DFT results

Tl2Ti2O7 (P212121) / r²SCAN / magnetic moment per formula unit: 0.00 μB
ZrMnZn4 (F-43m) / r²SCAN+rVV10 / magnetic moment per formula unit: 1.22 μB
Pu₄AsP₃ (Pm-3m, cubic) / r²SCAN (remark: another spin order may be lower) / magnetic moment per formula unit: 19.96 μB
Ba₂SrPd (Pnma, orthorhombic) / r²SCAN (remark: the magnetic order is undecided) / magnetic moment per formula unit: 0.2 μB
Cd₂Sc₂O₅ (Amm2, orthorhombic) / r²SCAN / magnetic moment per formula unit: 0.00 μB
Zr3NbMn4 (Pmmm) / PBEsol (remark: another spin order may be lower) / magnetic moment per formula unit: 1.48 μB
V₄Co₂Ni₂SiGe₃ (Fmm2, orthorhombic) / r²SCAN (remark: another spin order may be lower) / magnetic moment per formula unit: 2.00 μB
FeCo₃Ge (Cmcm, orthorhombic) / PBEsol / magnetic moment per formula unit: 6.37 μB
LaMn₂SiGeC (P4mm, tetragonal) / r²SCAN+SOC (remark: another spin order may be lower) / magnetic moment per formula unit: 5.95 μB
Fe₈PtGa₇Te₈O₄₈ (P312, trigonal) / HSE06 (remark: the magnetic order is undecided) / magnetic moment per formula unit: 1.00 μB
Pt₂ZrSe₄ (C2/m, monoclinic) / r²SCAN+rVV10 / magnetic moment per formula unit: 0.00 μB
ScVP₂O₈ (C2/m, monoclinic) / TASK (remark: other calculations of this phase find no net moment) / magnetic moment per formula unit: 2.00 μB
Hf₂Rh (I4/mcm, tetragonal) / r²SCAN / magnetic moment per formula unit: 0.00 μB
Fr₄OsO₄ (I4/m, tetragonal) / r²SCAN+rVV10 / magnetic moment per formula unit: 0.00 μB
Ti₄CrAlC₂ (P-6m2, hexagonal) / PBEsol (remark: another spin order may be lower) / magnetic moment per formula unit: 2.06 μB
AlVSe₄ (P2/m, monoclinic) / r²SCAN / magnetic moment per formula unit: 0.49 μB
Co₂PtAl₄ (Cm, monoclinic) / LDA / magnetic moment per formula unit: 0.35 μB
Li₂₀Ni₆N₉ (P-62m, hexagonal) / r²SCAN (remark: the magnetic order is undecided) / magnetic moment per formula unit: 0.00 μB
BiHg₃Se₄I (P6₃mc, hexagonal) / r²SCAN / magnetic moment per formula unit: 0.00 μB
YbPd2Pb (Fm-3m) / LDA / magnetic moment per formula unit: 0.00 μB
A15 Nb₃Au / BEEF-vdW / magnetic moment per formula unit: 0.00 μB
pyrochlore Sm₂Zr₂O₇ / HSE06 (remark: 4f moments left out) / magnetic moment per formula unit: 0.00 μB
BaCu₂SeS (P4/nmm, tetragonal) / r²SCAN / magnetic moment per formula unit: 0.00 μB
CeRu2As2 (I4/mmm) / PBEsol / magnetic moment per formula unit: 0.38 μB